Computed values

Within r2SCAN+U, zinc iron chromium oxide (Zn2Fe3CrO8) (space group R-3m, no. 166) is found to have a rms displacement at 298 K (O, c) of 0.068 Å and a rms displacement at 298 K (O, perpendicular to c) of 0.070 Å.
Within r²SCAN, ordered Hf0.875Zr0.125O2 (space group P1, no. 1) is found to have a rms displacement at 298 K (Hf, a) of 0.053 Å, a rms displacement at 298 K (Hf, b) of 0.053 Å, a rms displacement at 298 K (Hf, c) of 0.052 Å, a rms displacement at 298 K (Zr, a) of 0.057 Å, a rms displacement at 298 K (Zr, b) of 0.052 Å and a rms displacement at 298 K (Zr, c) of 0.054 Å.
tavorite LiNi(SO4)F was studied in r2SCAN+U, where its rms displacement at 298 K (S, a) equals 0.071 Å, its rms displacement at 298 K (S, b) equals 0.078 Å, its rms displacement at 298 K (S, c) equals 0.095 Å, its rms displacement at 298 K (O, a) equals 0.095 Å, its rms displacement at 298 K (O, b) equals 0.106 Å and its rms displacement at 298 K (O, c) equals 0.119 Å.
Mg2ZnO3 (space group Cmc21) was studied in r²SCAN, where its rms displacement at 298 K (O, a) equals 0.078 Å, its rms displacement at 298 K (O, b) equals 0.077 Å and its rms displacement at 298 K (O, c) equals 0.083 Å.